Simulation summary

[Boltzmann equation in the hybrid HSE06] SnMo₂O₈ (P2/c): proportion of κ_lat carried by interband phonon tunnelling at 300 K in HSE06 = 6.12 %, HSE06 Boltzmann-transport lattice thermal conductivity anisotropy (highest/lowest direction) at 300 K = 1.39, smallest eigenvalue of κ_lat (HSE06, phonon BTE, T = 300 K) = 5.16 W/mK, mean relative phonon linewidth at 300 K (HSE06) = 1.7 %, HSE06-BTE ⟨κ_l⟩ at 300 K = 6.08 W/mK